Computed values

- La₃Pt₂NiIn₃ in P31m: HSE DOS within ~0.4 eV of EF 0.544 states/eV per atom
- L12 TiPd₃: r2SCAN-L (remark: doubtful: the average over energy may be far from the value at the Fermi level itself, and can even change the other way) DOS within ~0.4 eV of EF 0.909 states/eV per atom
- La₄Pt₄MgCd in C2/m: SG4 DOS within ~0.4 eV of EF 0.659 states/eV per atom, enthalpy of mixing ΔH_mix from the Immm end members La₂Pt₂Mg and La₂Pt₂Cd -3.499 meV per atom
- Pt₈NiAg in P2/m: HSE DOS within ~0.4 eV of EF 0.578 states/eV per atom, spin polarisation of the electronic states near the Fermi level -37.75 %, highest spin magnetic moment among all atomic sites 1.416 Bohr magnetons
- tetragonal germanium monophosphide: r²SCAN DOS within ~0.4 eV of EF 0.196 states/eV per atom
- Y₃Zn₂Ga in C2/m: SOGGA11 DOS within ~0.4 eV of EF 0.725 states/eV per atom
- Hf₄WRu in P4/mmm: OFR2 DOS within ~0.4 eV of EF 1.244 states/eV per atom
- TiNi₂Si₆ in P3̄m1: HISS DOS within ~0.4 eV of EF 0.264 states/eV per atom
- Co₅PdHfGe₄ in Amm2: HSE DOS within ~0.4 eV of EF 0.390 states/eV per atom, enthalpy of mixing ΔH_mix from the P6̄m2 end members Co₆HfGe₄ and Pd₆HfGe₄ 44.97 meV per atom
- ZrWMo₂S₈ in P3m1, lanthanum substitutional on zirconium (La_Zr), substitution level 1/4: r²SCAN DOS within ~0.4 eV of EF 0.111 states/eV per atom
- MgGeSbAs in P1: GGA-PBEsol DOS within ~0.4 eV of EF 0.208 states/eV per atom, energy difference ΔE with respect to the I212121 ordered configuration 49.41 meV per atom
- Nb₂MoCN₂ in P3m1, hafnium substitutional on niobium (Hf_Nb) (next to 3 C and 3 N), substitution level 1/8: GGA-PBEsol DOS within ~0.4 eV of EF 0.266 states/eV per atom
- Y₂SnGe in Pm: rev-vdW-DF2 DOS within ~0.4 eV of EF 0.540 states/eV per atom, enthalpy of mixing ΔH_mix from the Cmcm end members YSn and YGe 26.26 meV per atom
- Pt₂Pd in I4/mmm, neutral vacancy on the palladium sublattice (V_Pd), 27-atom host supercell: DFT-LDA DOS within ~0.4 eV of EF 1.534 states/eV per atom
- TiTaRu₂ in Cmmm, nickel substitutional on ruthenium (Ni_Ru) (site 1 of 2), substitution level 1/12: HISS DOS within ~0.4 eV of EF 0.301 states/eV per atom
- anti-rutile dititanium nitride, hafnium substitutional on titanium (Hf_Ti), 6.25% Hf-doped: r2SCAN+SOC DOS within ~0.4 eV of EF 0.468 states/eV per atom
- Pt2Si in P31m, Au substituting for Pt (11-fold site), 1 in 18: mBEEF DOS within ~0.4 eV of EF 0.133 states/eV per atom
- Ta4Te3S5 in Pm: r2SCAN+D3(BJ) DOS within ~0.4 eV of EF 0.528 states/eV per atom
- CaZn₁₁ in I4₁/amd: r2SCAN-L DOS within ~0.4 eV of EF 0.196 states/eV per atom
- Ta₁₀Nb₂Ru₃ in Cm: HISS DOS within ~0.4 eV of EF 0.498 states/eV per atom
- Rh₆B₂Sn₃Bi₂ in P6̄2m, iron substitutional on rhodium (Fe_Rh), substitution level 1/12: DFT-LDA DOS within ~0.4 eV of EF 0.455 states/eV per atom
- W3GaC2 in P63/mmc, -0.8% biaxial strain in the (0001) plane: GGA-PBEsol DOS within ~0.4 eV of EF 0.603 states/eV per atom, E_strain 2.466 meV per atom, average in-plane stress (σxx + σyy)/2 (tensile > 0) -3.591 GPa
- beta-W-type Nb₃In, gallium substitutional on indium (Ga_In), substitution level 1/8: HSE DOS within ~0.4 eV of EF 1.023 states/eV per atom
- YbH2O2Cl in P21/m, F substituting for Cl, 1 in 4: GGA-PBEsol DOS within ~0.4 eV of EF 2.600 states/eV per atom
- Ag2SnAs2 in P-3m1: GGA-PBEsol DOS within ~0.4 eV of EF 0.421 states/eV per atom
- Ta₂NbW₅ in Pmm2: r²SCAN DOS within ~0.4 eV of EF 0.747 states/eV per atom
- W₂Mo₂GeSi₇ in Cm, neutral vacancy on the molybdenum sublattice (V_Mo), 36-atom host supercell: HSE DOS within ~0.4 eV of EF 0.088 states/eV per atom
- Be₁₂W in I4/mmm, neutral vacancy on the beryllium sublattice (V_Be) (12-fold site), 52-atom host supercell: GGA-PBEsol DOS within ~0.4 eV of EF 0.163 states/eV per atom